Simulation summary

Ti5NbO12 (space group C2/m) by r2SCAN+U → energy above the convex hull 13 meV per atom, electronic DOS g(E$_F$) 0.29 per eV per atom, bare electronic specific heat coefficient γ 12.4 mJ/(mol K²), calculated density 4.51 g cm⁻³
Y2Pd3Ge5 (space group Ibam) by r2SCAN → energy above the convex hull 33 meV per atom, cohesion energy 4.70 eV/atom, electronic DOS g(E$_F$) 0.31 per eV per atom, bare electronic specific heat coefficient γ 7.3 mJ/(mol K²), calculated density 7.72 g cm⁻³
Hf$_4$CoNiP$_2$ (space group Pm) by r2SCAN → energy above the convex hull 8 meV per atom, cohesion energy 6.18 eV/atom, electronic DOS g(E$_F$) 0.52 per eV per atom, bare electronic specific heat coefficient γ 9.84 mJ/(mol K²), calculated density 11.53 g cm⁻³, heat of formation with spin-orbit effects included -0.987 eV/atom
BaIrCuAl$_5$ (space group Imm2) by r2SCAN → energy above the convex hull 15 meV per atom, cohesion energy 4.41 eV/atom, electronic DOS g(E$_F$) 0.28 per eV per atom, bare electronic specific heat coefficient γ 5.20 mJ/(mol K²), calculated density 5.68 g cm⁻³, heat of formation with spin-orbit effects included -0.527 eV/atom
Nb$_5$Mo$_4$Mn (space group P4/mmm) by r2SCAN → energy above the convex hull 32 meV per atom, cohesion energy 5.87 eV/atom, electronic DOS g(E$_F$) 0.66 per eV per atom, bare electronic specific heat coefficient γ 15.7 mJ/(mol K²), calculated density 9.11 g cm⁻³
BaW$_6$O$_{18}$ (space group P6mm) by r2SCAN+U → energy above the convex hull 18 meV per atom, electronic DOS g(E$_F$) 0.11 per eV per atom, bare electronic specific heat coefficient γ 6.5 mJ/(mol K²), calculated density 7.06 g cm⁻³
Hf$_2$NiPdCu$_2$Ga$_2$ (space group P-4m2) by r2SCAN → energy above the convex hull 69 meV per atom, cohesion energy 4.84 eV/atom, electronic DOS g(E$_F$) 0.33 per eV per atom, bare electronic specific heat coefficient γ 6.24 mJ/(mol K²), calculated density 11.12 g cm⁻³, heat of formation with spin-orbit effects included -0.474 eV/atom
V$_3$W$_3$Ge$_2$ (space group R32) by r2SCAN → energy above the convex hull 32 meV per atom, cohesion energy 5.93 eV/atom, electronic DOS g(E$_F$) 0.38 per eV per atom, bare electronic specific heat coefficient γ 7.28 mJ/(mol K²), calculated density 12.42 g cm⁻³, heat of formation with spin-orbit effects included -0.208 eV/atom
MgAu2Ga (space group P63/mmc) by r2SCAN → energy above the convex hull 0.0 meV per atom, cohesion energy 3.29 eV/atom, electronic DOS g(E$_F$) 0.21 per eV per atom, bare electronic specific heat coefficient γ 2.00 mJ/(mol K²), calculated density 11.2 g cm⁻³, heat of formation with spin-orbit effects included -0.458 eV/atom
Ce$_2$HfTiN$_5$ (space group Cmc2$_1$) by r2SCAN → energy above the convex hull 39 meV per atom, cohesion energy 6.52 eV/atom, electronic DOS g(E$_F$) 0.49 per eV per atom, bare electronic specific heat coefficient γ 10.44 mJ/(mol K²), calculated density 8.07 g cm⁻³, heat of formation with spin-orbit effects included -1.751 eV/atom
CsNa$_5$Au$_2$ (space group Immm) by r2SCAN → energy above the convex hull 12 meV per atom, cohesion energy 1.81 eV/atom, electronic DOS g(E$_F$) 0.16 per eV per atom, bare electronic specific heat coefficient γ 2.96 mJ/(mol K²), calculated density 4.03 g cm⁻³, heat of formation with spin-orbit effects included -0.187 eV/atom
La$_3$CoTe (space group P6$_3$/m) by r2SCAN+rVV10 → energy above the convex hull 50 meV per atom, cohesion energy 4.76 eV/atom, electronic DOS g(E$_F$) 0.63 per eV per atom, bare electronic specific heat coefficient γ 7.35 mJ/(mol K²), calculated density 6.99 g cm⁻³, heat of formation with spin-orbit effects included -0.722 eV/atom